{"formula": "Sb2TeS5", "sg": "Cmcm, no. 63", "xc": "r2SCAN+rVV10", "electron occupation of the 3p subshell per sulfur atom": 4.6, "centroid of the occupied S 3p PDOS (E_VBM = 0) [eV]": -2.55}
{"formula": "La-Sc-Pt compound LaScPt2", "sg": "Amm2, no. 38", "xc": "r2SCAN meta-GGA", "electron occupation of the 5d subshell per lanthanum atom": 2.3, "DOS-weighted average of E − E_F over occupied La 5d states [eV]": -3.04, "electron occupation of the 4f subshell per lanthanum atom": 0.2, "DOS-weighted average of E − E_F over occupied La 4f states [eV]": -2.52, "electron occupation of the 3d subshell per scandium atom": 1.6, "DOS-weighted average of E − E_F over occupied Sc 3d states [eV]": -2.24}
{"formula": "Sr2FeO3S", "sg": "P4/nmm, no. 129", "xc": "r2SCAN meta-GGA", "electron occupation of the 3d subshell per iron atom": 5.8, "DOS-weighted average of E − E_F over occupied Fe 3d states [eV]": -4.91, "electron occupation of the 2p subshell per oxygen atom": 5.1, "DOS-weighted average of E − E_F over occupied O 2p states [eV]": -3.09, "electron occupation of the 3p subshell per sulfur atom": 5.1, "DOS-weighted average of E − E_F over occupied S 3p states [eV]": -1.65}
{"formula": "Hf-Ti-Ga compound HfTi2Ga2", "sg": "P4/mbm, no. 127", "xc": "r2SCAN meta-GGA", "electron occupation of the 4p subshell per gallium atom": 2.5, "DOS-weighted average of E − E_F over occupied Ga 4p states [eV]": -2.64}
{"formula": "Sc3RuC4 (scandium ruthenium carbide)", "sg": "C2/m, no. 12", "xc": "r2SCAN meta-GGA", "electron occupation of the 3d subshell per scandium atom": 1.8, "DOS-weighted average of E − E_F over occupied Sc 3d states [eV]": -3.16, "electron occupation of the 4d subshell per ruthenium atom": 7.1, "DOS-weighted average of E − E_F over occupied Ru 4d states [eV]": -2.89, "electron occupation of the 2p subshell per carbon atom": 3.3, "DOS-weighted average of E − E_F over occupied C 2p states [eV]": -4.68}
{"formula": "C13H9IN2O6", "sg": "P-1", "xc": "r2SCAN+rVV10", "electron occupation of the 2p subshell per carbon atom": 2.6, "centroid of the occupied C 2p PDOS (E_VBM = 0) [eV]": -5.14, "electron occupation of the 1s subshell per hydrogen atom": 0.6, "centroid of the occupied H 1s PDOS (E_VBM = 0) [eV]": -6.38, "electron occupation of the 2p subshell per oxygen atom": 4.6, "centroid of the occupied O 2p PDOS (E_VBM = 0) [eV]": -3.32}
{"formula": "PbMn5Br12", "sg": "C2/m", "xc": "r2SCAN+U+rVV10", "electron occupation of the 6s subshell per lead atom": 2.0, "centroid of the occupied Pb 6s PDOS (E_VBM = 0) [eV]": -6.42, "electron occupation of the 6p subshell per lead atom": 1.4, "electron occupation of the 3d subshell per manganese atom": 5.2, "centroid of the occupied Mn 3d PDOS (E_VBM = 0) [eV]": -3.34, "electron occupation of the 4p subshell per bromine atom": 5.5}
{"formula": "C4H5N3O4S", "sg": "P21/c, no. 14", "xc": "r2SCAN+rVV10", "electron occupation of the 2p subshell per carbon atom": 2.1, "centroid of the occupied C 2p PDOS (E_VBM = 0) [eV]": -6.30, "electron occupation of the 1s subshell per hydrogen atom": 0.5, "centroid of the occupied H 1s PDOS (E_VBM = 0) [eV]": -8.16, "electron occupation of the 2p subshell per oxygen atom": 4.7, "centroid of the occupied O 2p PDOS (E_VBM = 0) [eV]": -3.83}
{"formula": "RaSc2Si3O10", "sg": "P21/m, no. 11", "xc": "r2SCAN meta-GGA", "electron occupation of the 3d subshell per scandium atom": 1.1, "centroid of the occupied Sc 3d PDOS (E_VBM = 0) [eV]": -2.72, "electron occupation of the 3p subshell per silicon atom": 0.9, "centroid of the occupied Si 3p PDOS (E_VBM = 0) [eV]": -4.12, "electron occupation of the 2p subshell per oxygen atom": 5.1, "centroid of the occupied O 2p PDOS (E_VBM = 0) [eV]": -2.38}
{"formula": "Sc-Mg-Cu compound ScMg3Cu4", "sg": "P4/mmm, no. 123", "xc": "r2SCAN meta-GGA", "electron occupation of the 3d subshell per scandium atom": 2.1, "DOS-weighted average of E − E_F over occupied Sc 3d states [eV]": -1.97, "electron occupation of the 3d subshell per copper atom": 9.8, "DOS-weighted average of E − E_F over occupied Cu 3d states [eV]": -3.21}
{"formula": "Hf-Ir-Zn-Al compound HfIrZnAl", "sg": "F-43m, no. 216", "xc": "r2SCAN meta-GGA", "electron occupation of the 3p subshell per aluminum atom": 2.7, "centroid of the occupied Al 3p PDOS (E_VBM = 0) [eV]": -3.80}
{"formula": "CsLa2AgSe4 (cesium lanthanum silver selenide)", "sg": "Cmcm, no. 63", "xc": "r2SCAN+rVV10", "electron occupation of the 5p subshell per cesium atom": 6.0, "centroid of the occupied Cs 5p PDOS (E_VBM = 0) [eV]": -7.73, "electron occupation of the 4d subshell per silver atom": 9.8, "centroid of the occupied Ag 4d PDOS (E_VBM = 0) [eV]": -3.49, "electron occupation of the 5d subshell per lanthanum atom": 1.8, "electron occupation of the 4f subshell per lanthanum atom": 0.2}
{"formula": "CsCuHfTe2S", "sg": "Cmcm", "xc": "r2SCAN+rVV10", "electron occupation of the 5p subshell per cesium atom": 6.0, "centroid of the occupied Cs 5p PDOS (E_VBM = 0) [eV]": -9.26, "electron occupation of the 3d subshell per copper atom": 9.7, "centroid of the occupied Cu 3d PDOS (E_VBM = 0) [eV]": -2.62, "electron occupation of the 5d subshell per hafnium atom": 2.8, "electron occupation of the 5s subshell per tellurium atom": 1.8}
{"formula": "UMnAsN", "sg": "P4/nmm, no. 129", "xc": "r2SCAN meta-GGA", "electron occupation of the 6d subshell per uranium atom": 1.9, "DOS-weighted average of E − E_F over occupied U 6d states [eV]": -4.20, "electron occupation of the 5f subshell per uranium atom": 2.8, "DOS-weighted average of E − E_F over occupied U 5f states [eV]": -1.17, "electron occupation of the 3d subshell per manganese atom": 5.6, "DOS-weighted average of E − E_F over occupied Mn 3d states [eV]": -3.45}
{"formula": "Rh-Ir compound Rh7Ir5", "sg": "Cmmm, no. 65", "xc": "r2SCAN meta-GGA", "electron occupation of the 4d subshell per rhodium atom": 8.1, "DOS-weighted average of E − E_F over occupied Rh 4d states [eV]": -3.26, "electron occupation of the 5d subshell per iridium atom": 7.8, "DOS-weighted average of E − E_F over occupied Ir 5d states [eV]": -3.82}
{"formula": "Y3Co13B2", "sg": "P6/mmm", "xc": "r2SCAN meta-GGA", "electron occupation of the 4d subshell per yttrium atom": 2.3, "DOS-weighted average of E − E_F over occupied Y 4d states [eV]": -2.83, "electron occupation of the 3d subshell per cobalt atom": 7.8, "DOS-weighted average of E − E_F over occupied Co 3d states [eV]": -2.66, "electron occupation of the 2p subshell per boron atom": 2.7, "DOS-weighted average of E − E_F over occupied B 2p states [eV]": -4.16}
{"formula": "Ce2Ni12As7 (cerium nickel arsenide)", "sg": "P-6, no. 174", "xc": "r2SCAN meta-GGA", "electron occupation of the 4s subshell per arsenic atom": 1.6, "DOS-weighted average of E − E_F over occupied As 4s states [eV]": -12.40, "electron occupation of the 4p subshell per arsenic atom": 3.8, "DOS-weighted average of E − E_F over occupied As 4p states [eV]": -4.84}
{"formula": "Fe7GaN2 (iron gallium nitride)", "sg": "Fm-3m, no. 225", "xc": "r2SCAN meta-GGA", "electron occupation of the 3d subshell per iron atom": 6.7, "DOS-weighted average of E − E_F over occupied Fe 3d states [eV]": -2.95, "electron occupation of the 4s subshell per gallium atom": 1.3, "DOS-weighted average of E − E_F over occupied Ga 4s states [eV]": -7.95, "electron occupation of the 4p subshell per gallium atom": 2.7, "DOS-weighted average of E − E_F over occupied Ga 4p states [eV]": -3.90}
{"formula": "Sc5Zn2Sb", "sg": "I4/mcm", "xc": "r2SCAN meta-GGA", "electron occupation of the 5p subshell per antimony atom": 4.1, "DOS-weighted average of E − E_F over occupied Sb 5p states [eV]": -3.53}
{"formula": "DyCo3P2 (dysprosium cobalt phosphide)", "sg": "Pmmn, no. 59", "xc": "r2SCAN meta-GGA", "electron occupation of the 5d subshell per dysprosium atom": 2.5, "DOS-weighted average of E − E_F over occupied Dy 5d states [eV]": -3.48, "electron occupation of the 3d subshell per cobalt atom": 7.9, "DOS-weighted average of E − E_F over occupied Co 3d states [eV]": -2.17, "electron occupation of the 3p subshell per phosphorus atom": 3.7, "DOS-weighted average of E − E_F over occupied P 3p states [eV]": -5.13}
{"formula": "Sc3RuGa2AlGe2", "sg": "Amm2, no. 38", "xc": "r2SCAN meta-GGA", "electron occupation of the 3d subshell per scandium atom": 1.8, "DOS-weighted average of E − E_F over occupied Sc 3d states [eV]": -2.16, "electron occupation of the 4d subshell per ruthenium atom": 7.6, "DOS-weighted average of E − E_F over occupied Ru 4d states [eV]": -2.11, "electron occupation of the 4s subshell per gallium atom": 1.0, "DOS-weighted average of E − E_F over occupied Ga 4s states [eV]": -7.07}
{"formula": "AcMoO3", "sg": "Imma", "xc": "r2SCAN+U", "electron occupation of the 2p subshell per oxygen atom": 4.8, "centroid of the occupied O 2p PDOS (E_VBM = 0) [eV]": -3.77}
{"formula": "Y3InTe6 (yttrium indium telluride)", "sg": "Cmc21, no. 36", "xc": "r2SCAN+rVV10", "electron occupation of the 5p subshell per tellurium atom": 4.5, "centroid of the occupied Te 5p PDOS (E_VBM = 0) [eV]": -2.23}
{"formula": "Sn2GeAsP2", "sg": "Fmm2, no. 42", "xc": "r2SCAN meta-GGA", "electron occupation of the 5s subshell per tin atom": 1.5, "DOS-weighted average of E − E_F over occupied Sn 5s states [eV]": -7.26, "electron occupation of the 5p subshell per tin atom": 2.1, "electron occupation of the 4s subshell per germanium atom": 1.6, "DOS-weighted average of E − E_F over occupied Ge 4s states [eV]": -7.97, "electron occupation of the 4p subshell per germanium atom": 2.3}
{"formula": "In-Sn-Bi compound InSn4Bi", "sg": "C2/m, no. 12", "xc": "r2SCAN meta-GGA", "electron occupation of the 5p subshell per tin atom": 2.4, "DOS-weighted average of E − E_F over occupied Sn 5p states [eV]": -3.07, "electron occupation of the 6s subshell per bismuth atom": 1.8, "DOS-weighted average of E − E_F over occupied Bi 6s states [eV]": -10.87, "electron occupation of the 6p subshell per bismuth atom": 3.0, "DOS-weighted average of E − E_F over occupied Bi 6p states [eV]": -2.75}
{"formula": "La-Ni-Zn compound La3Ni2Zn9", "sg": "Immm, no. 71", "xc": "r2SCAN meta-GGA", "electron occupation of the 5d subshell per lanthanum atom": 3.0, "DOS-weighted average of E − E_F over occupied La 5d states [eV]": -2.22, "electron occupation of the 4f subshell per lanthanum atom": 0.2, "DOS-weighted average of E − E_F over occupied La 4f states [eV]": -1.42, "electron occupation of the 3d subshell per nickel atom": 9.0, "DOS-weighted average of E − E_F over occupied Ni 3d states [eV]": -1.55}
{"formula": "Sr-Pt-Ga-Sn compound Sr2Pt3Ga4Sn", "sg": "P-4m2, no. 115", "xc": "r2SCAN meta-GGA", "electron occupation of the 5s subshell per tin atom": 1.3, "DOS-weighted average of E − E_F over occupied Sn 5s states [eV]": -7.84, "electron occupation of the 5p subshell per tin atom": 2.8, "DOS-weighted average of E − E_F over occupied Sn 5p states [eV]": -3.73}
{"formula": "Gd3TaO7 (gadolinium tantalum oxide)", "sg": "P-1, no. 2", "xc": "r2SCAN meta-GGA", "electron occupation of the 5d subshell per gadolinium atom": 1.2, "centroid of the occupied Gd 5d PDOS (E_VBM = 0) [eV]": -2.53, "electron occupation of the 4f subshell per gadolinium atom": 7.1, "centroid of the occupied Gd 4f PDOS (E_VBM = 0) [eV]": -2.24, "electron occupation of the 5d subshell per tantalum atom": 2.3, "centroid of the occupied Ta 5d PDOS (E_VBM = 0) [eV]": -3.89}
{"formula": "TlNpH2Br8", "sg": "P-1, no. 2", "xc": "r2SCAN+rVV10", "electron occupation of the 1s subshell per hydrogen atom": 0.5, "centroid of the occupied H 1s PDOS (E_VBM = 0) [eV]": -5.08, "electron occupation of the 4p subshell per bromine atom": 5.2, "centroid of the occupied Br 4p PDOS (E_VBM = 0) [eV]": -1.66}
{"formula": "Ca-Y-Ag compound CaY4Ag5", "sg": "P4/mmm, no. 123", "xc": "r2SCAN meta-GGA", "electron occupation of the 4d subshell per yttrium atom": 2.2, "DOS-weighted average of E − E_F over occupied Y 4d states [eV]": -1.88, "electron occupation of the 4d subshell per silver atom": 9.8, "DOS-weighted average of E − E_F over occupied Ag 4d states [eV]": -5.18}
{"formula": "Hg2PaBr5", "sg": "I4/mmm", "xc": "r2SCAN+rVV10", "electron occupation of the 5d subshell per mercury atom": 10, "DOS-weighted average of E − E_F over occupied Hg 5d states [eV]": -6.44, "electron occupation of the 6d subshell per protactinium atom": 2.5, "electron occupation of the 5f subshell per protactinium atom": 1.8, "DOS-weighted average of E − E_F over occupied Pa 5f states [eV]": -2.02, "electron occupation of the 4p subshell per bromine atom": 5.2}
{"formula": "Ca-Ac-Mg compound CaAcMg2", "sg": "Fm-3m, no. 225", "xc": "r2SCAN meta-GGA", "electron occupation of the 6d subshell per actinium atom": 3.4, "DOS-weighted average of E − E_F over occupied Ac 6d states [eV]": -1.17, "electron occupation of the 5f subshell per actinium atom": 0.3, "DOS-weighted average of E − E_F over occupied Ac 5f states [eV]": -0.83}